Computed values

With r2SCAN, we obtain for Al2Ru (P4/mmm, #123) a conventional cell volume of 49.97 Å³ and a number of atoms in the cell of 3.
Calculations on double perovskite La2NaO6Ta with PBEsol yield a volume of the unit cell of 274.3 Å³ and a number of formula units Z of 2.